Computed values

crystal	symmetry	theory	remark	result
SrScPt2Ga2	P-3m1	PET-OMat-S (machine-learned potential)	-	unit cell volume 126.3 Å³; number of formula units Z 1
Cd3HgSe2S2	Pm	Stillinger-Weber (force field)	-	unit cell volume 210.6 Å³; number of atoms in the cell 8; volume per atom 26.32 Å³
RbCdP	P4/nmm	DFT (r2SCAN)	-	unit cell volume (Z = 2) 166.2 Å³; volume per atom 27.70 Å³
CuAlTe2	Pm	PET-OMAD-S+D3(BJ) (machine-learned potential)	doubtful	unit cell volume 91.81 Å³; number of atoms in the cell 4
BaIn2Se4	I422	hybrid DFT (HSE06)	-	unit cell volume 447.2 Å³; number of atoms in the cell 14
Sc2RuFeO6	C2/m	DFT (r2SCAN)	-	unit cell volume 238.5 Å³; number of formula units Z 2
LaBe3As3	P63/mmc	r²SCAN+rVV10	-	unit cell volume 262.1 Å³; number of formula units Z 2
ScZrTe	P4/nmm	mBEEF	-	unit cell volume 135.0 Å³; number of formula units Z 2
MgSc2GaZrN5	P3m1	DFT (r2SCAN)	-	unit cell volume 119.2 Å³; number of formula units Z 1
AlSn2N	P63/mmc	PET-OMAD-S (machine-learned potential)	-	unit cell volume 145.3 Å³; number of formula units Z 2
Tl2CoF5	P4/mmm	DFT (r2SCAN)	-	unit cell volume 144.8 Å³; number of formula units Z 1
Cs3Sr2CaBi3	Pmmn	r²SCAN+rVV10	-	unit cell volume 856.3 Å³; number of atoms in the cell 18; volume per atom 47.57 Å³
In4N2PSb	P3m1	DFT (r2SCAN)	-	unit cell volume (8 atoms) 176.4 Å³; volume per atom 22.05 Å³
Cr3NiPb4	P-3m1	SevenNet-l3i5 (machine-learned potential)	-	unit cell volume 184.4 Å³; number of formula units Z 1
AuCu3Sn4	C2/m	DFT (r2SCAN)	-	unit cell volume (16 atoms) 314.8 Å³; volume per atom 19.68 Å³
CuMoCl5	C2/m	r²SCAN+rVV10	-	unit cell volume (Z = 4) 610.7 Å³; volume per atom 21.81 Å³